Task: estimate the BEEF-vdW result for a (11-20) slab of Ga4 N3 P1 in R3m, #160 (5.0 Å thick film).
Answer: surface ionisation energy 5.4 eV

Task: estimate the r²SCAN+U result for a (10-12) slab of Co1 O6 Ti1 W1 in P-31c, #163 (top layer 2 O, then 2 O and TiW, from the bulk band edges).
Answer: surface ionisation energy 7.2 eV

Q: What does HSE06 give for a (001) slab of Hf2 O7 Sr3 in Ccce, #68 (top layer 2 O, then Sr3Hf2O3, from the bulk band edges)?
A: The surface ionisation energy is 6.7 eV.

Q: What does PBEsol+U give for a (100) slab of Am1 Cl1 O1 in P4/nmm, #129 (9.9 Å thick film)?
A: The surface ionisation energy is 4.9 eV.

Task: estimate the r²SCAN+rVV10 result for a (100) slab of Hg2 Mg1 Se3 in Cmc2_1, #36.
Answer: surface ionisation energy 6.0 eV

Task: estimate the r²SCAN+U+rVV10 result for a (001) slab of orthorhombic perovskite CaTiO3.
Answer: surface ionisation energy 6.4 eV

Q: What does r2SCAN give for the (110) surface of Li2CdSiS4 in Pmn21 (ending in Cd over S, from the bulk band edges)?
A: The surface ionisation energy is 6.2 eV.

Task: estimate the r2SCAN result for a (0001) slab of Li4 Se8 Sn3 in R-3m, #166.
Answer: surface ionisation energy 4.6 eV

Task: estimate the r2SCAN result for a (0001) slab of Ba1 Mg2 O8 P2 in R-3, #148 (top layer a half layer of Ba, then O, from the bulk band edges).
Answer: surface ionisation energy 5.3 eV

Q: What does r2SCAN give for the (110) surface of chalcopyrite BeSiAs2 in I-42d (ending in BeSiAs2 over BeSiAs2, from the bulk band edges)?
A: The surface ionisation energy is 5.3 eV.

Task: estimate the r2SCAN result for a (112) slab of ordered Mg0.5Cd0.5Te in P-4m2, #115.
Answer: surface ionisation energy 5.8 eV

Task: estimate the HSE06 result for a (10-1) slab of N6 Sc5 Y1 in C2/m, #12 (top layer N6 Sc5 Y1, then N6 Sc5 Y1, from the bulk band edges).
Answer: surface ionisation energy 4.0 eV

Q: What does r²SCAN+rVV10 give for the (001) surface of LuOBr in P4/nmm (ending in Br over Lu, from the bulk band edges)?
A: The surface ionisation energy is 7.4 eV.

Q: What does r2SCAN give for a (100) slab of Ga2 Mg1 O8 V3 in C2/m, #12 (top layer MgVO4, then Ga, from the bulk band edges)?
A: The surface ionisation energy is 4.2 eV.

Q: What does HSE06 give for a (101) slab of O4 V1 Zr1 in I4_1/a, #88 (top layer ZrO, then O, from the bulk band edges)?
A: The surface ionisation energy is 4.9 eV.

Task: estimate the HSE06 result for a (100) slab of La1 P1 S1 in Pnma, #62 (top layer P, then LaS, from the bulk band edges).
Answer: surface ionisation energy 4.2 eV